crystal  symmetry  theory  remark  result
K0.5Na0.5TaO3/LaAl0.75Sc0.25O3 on SrTiO3(001)  -  a dielectric-dependent hybrid+SOC  this method failed a lab check: barrier for electrons  ΔEc (LaAl0.75Sc0.25O3 relative to K0.5Na0.5TaO3) 2.300 eV
AlCa3N3  Cmcm  DFT (r2SCAN)  -  electron effective mass 0.27 m_e
Pd14AgBi  P4/mmm  DFT (r2SCAN)  -  4d-projected local density of states at the Fermi level per eV per palladium atom 1.25; 4d-projected local density of states at the Fermi level per eV per silver atom 0.076; 6s-projected local density of states at the Fermi level per eV per bismuth atom 0.085; 6p-projected local density of states at the Fermi level per eV per bismuth atom 0.29
Ir2Si on Si(111)  -  DFT (r2SCAN)  -  γ_int 0.05 J/m^2
GaLuBaO2Se2  P21/c  r2SCAN+rVV10  -  calculated lowest direct bandgap 2.83 eV
Y2Ti4Ga3N3  C2/c  DFT (r2SCAN)  -  electron occupation of the 4d subshell per yttrium atom 1.9; Y 4d-band center vs. EF (occupied states) -2.93 eV; electron occupation of the 3d subshell per titanium atom 2.7; Ti 3d-band center vs. EF (occupied states) -2.60 eV; electron occupation of the 4s subshell per gallium atom 1.1; Ga 4s-band center vs. EF (occupied states) -6.91 eV
LaFe4Cm3O12  Pm  r2SCAN+U  -  size of the spin moment per iron atom with spin-orbit interaction included 3.92 μ_B; absolute local spin moment on curium including SOC 6.21 μ_B; spin contribution to the total magnetic moment with SOC 6.83 μB per formula unit
Si0.74N0.06H0.2 glass (2.265 g/cc)  -  r2SCAN+rVV10  a learned potential made the glass; this method failed its lab check; its conductivities tend to be low  kAF (T = 600 K) 0.681 W/mK